Simulation summary

Formula	Space group	Functional	Result
V4O5F7	P1	r2SCAN+U shifted to the HSE06 gap	static refractive index n(0) 2.04; optical dielectric constant 4.15; refractive index at 589 nm 2.17; long-wavelength refractive-index anisotropy 0.369; birefringence (λ = 589 nm) 0.458; direct absorption edge (α = 1 μm⁻¹) 2.78 eV
C12H12CrO6	R3	r2SCAN+rVV10 shifted to the HSE06 gap	static refractive index n(0) 1.83; optical dielectric constant 3.35; refractive index at 589 nm 1.89; long-wavelength refractive-index anisotropy 0.022; birefringence (λ = 589 nm) 0.048; Abbe number V_d 20